DFT results

TaIr [P4/mmm] by PET-MAD-S 1.6 (machine-learned potential) → cell volume V (2 atoms) 31.91 Å³
Ni₄AuRuSi₆ [Pmm2, No. 25] by PBEsol → volume of the conventional unit cell (Z = 1) 148.5 Å³
Pd₂BeS₃ [I-4m2, No. 119] by r²SCAN → unit-cell volume (Z = 2) 208.0 Å³
Sc3MgAg4 [P4/mmm] by r²SCAN → unit-cell volume (8 atoms) 155.8 Å³, volume per atom 19.48 Å³
Y3RhIn2Al3 [P-62m] by optPBE-vdW → cell volume V (Z = 1) 199.3 Å³
In₅As₄P [P2₁, No. 4] by r²SCAN → unit cell volume (20 atoms) 557.6 Å³
GaIn₂Y₆P₃ [C2/m, No. 12] by PBEsol → unit cell volume (24 atoms) 591.3 Å³
TiP-type zirconium monoarsenide by PBEsol → unit cell volume 158.9 Å³, number of atoms in the cell 8
WMnSr₂O₆ [R-3, No. 148] by r²SCAN+U → unit cell volume (hexagonal axes) 370.2 Å³, number of formula units Z 3, volume per atom 12.34 Å³
Co₈Ta₃Ti [P3m1, No. 156] by MACE-MPA-0 (machine-learned potential) → volume of the conventional unit cell 152.1 Å³, number of atoms in the cell 12
Cu₇Ag [P4/mmm, No. 123] by EAM (force field) → volume of the unit cell (Z = 1) 101.7 Å³
HoLi₂SbS₄ [P2/m, No. 10] by r²SCAN → unit cell volume (Z = 1) 162.6 Å³
NiVSrAs₂ [I-4m2, No. 119] by N12 → unit cell volume 184.4 Å³, number of formula units Z 2
Zn₂HgCd₃S₆ [P3m1, No. 156] by r²SCAN+D3(BJ) → conventional cell volume (Z = 1) 277.0 Å³, volume per atom 23.09 Å³
zinc-blende strontium oxide [F-43m, No. 216] by PBE → cell volume 176.9 Å³, number of atoms in the cell 8, volume per atom 22.11 Å³
HfTa2 [P6/mmm] by vdW-DF3-opt2 → unit cell volume 57.94 Å³, number of formula units Z 1